First-principles data

Task: estimate the optB88-vdW result for tetragonal CuBa2O2F2 (I4/mmm) (shear strain of +5.4% between the [110] and [001] directions).
Answer: density of states within about 0.2 eV of the Fermi level 0.107 states/eV per atom

Q: What does Eliashberg theory (on r2SCAN's linear response, with PBEsol's spin-orbit correction) give for tetragonal Pt6ZrY (P4/mmm)?
A: The Sommerfeld coefficient γ in r2SCAN, with any correction for spin-orbit coupling is 9.97 mJ/(mol K²), the superconducting temperature by anisotropic Eliashberg theory in r2SCAN, with any correction for spin-orbit coupling is 0.0 K, the electron-phonon coupling λ is 0.18, the superconducting temperature by isotropic Eliashberg theory is 0.0 K, the product of λ and the phonons' mean square energy in r2SCAN, with any correction for spin-orbit coupling is 36 meV² and the logarithmic mean energy of the phonons that couple in r2SCAN, with any correction for spin-orbit coupling is 12.1 meV.

Task: estimate the r2SCAN meta-GGA result for Pb2V2O5(SeO3)2 (P-1).
Answer: hole mass (at 14° from [1−1−1]) 1.9 m_e, hole mass (at 17° from [1−11]) 4.0 m_e and hole mass (at 14° from [110]) 5.2 m_e

Task: estimate the HSE06 hybrid DFT result for MgCu2SnS4 (P-42m).
Answer: computed band gap 1.2 eV
As measured, MgCu2SnS4 (I-42m) has a band gap of 1.6 eV.

Task: estimate the r2SCAN meta-GGA result for orthorhombic CaAlSiO5H (P212121) (300 K).
Answer: frequency below which heat is carried (50%) 101 cm-1 and frequency below which heat is carried (90%) 225 cm-1

Task: estimate the r2SCAN meta-GGA result for cubic ordered Zr0.5Ti0.5Ta (F-43m).
Answer: permittivity at 633 nm (ε1) -3.7 and permittivity at 633 nm (ε2) 11

Task: estimate the HSE06 hybrid DFT result for monoclinic Nb3BiGd12O28 (C2/m).
Answer: computed band gap with spin-orbit coupling 3.33 eV

Q: What does r2SCAN+rVV10 give for a randomly mixed alloy of Ge0.378Pb0.622Se (Fm-3m) (remark: The cell didn't keep the structure that is given, since the atoms of one kind of site moved 0.12 Å together, so its values are those of a distorted form)?
A: The mixing energy is 20.0 meV/atom, the interaction parameter is 0.171 eV per shared site, the density is 7.18 g/cm³ and the volume above Vegard's law is 4.2 %.

Task: estimate the r2SCAN meta-GGA result for tetragonal InAuZr2 (I4/mmm).
Answer: energy of formation -0.5 eV/atom

Q: What does r2SCAN+U give for monoclinic CeH2CP2O6 (C2/m) (300 K)?
A: The median free path (heat carriers) is 42 nm, the median speed (heat carriers) is 2.9 km/s and the median lifetime (heat carriers) is 13 ps.

Q: What does DFT (PBEsol) give for the monoclinic Pb5SSe3Te(010) surface (Cm) (4.3-Å-thick slab)?
A: The surface ionization energy is 4.6 eV.

Task: estimate the PET-MAD-S 1.6 (machine-learned potential) result for cubic SnAuPdSc (F-43m).
Answer: lowest optical phonon at the zone centre (negative if imaginary) 53.88 cm⁻¹

Task: estimate the DFT-LDA result for trigonal Ni4Li3Ge2 (P-3m1) (compare: mixture).
Answer: volume in LDA 10.79 Å³ per atom, formation energy in LDA -0.385 eV per atom and largest moment on an atom in LDA 0.00 μB

Task: estimate the r2SCAN+U result for Na3Cr2MoO6 (C2/m).
Answer: quadrupole coupling size (Mo) 1.41 MHz and highest NQR line (Mo) 0.423 MHz

Q: What does r2SCAN meta-GGA give for Ti2PSe2 (P63/mmc)?
A: The density is 4.76 g/cm³, the energy above competing phases is 9 meV/atom, the cohesive energy is 4.86 eV/atom and the states at Fermi level is 0.41 per eV per atom.

Q: What does dielectric-dependent PBE0 give for a-Hf0.9Sr0.1O1.9 on a 4H-SiC substrate (remark: a learned potential made the glass)?
A: The computed insulator gap is 6.130 eV.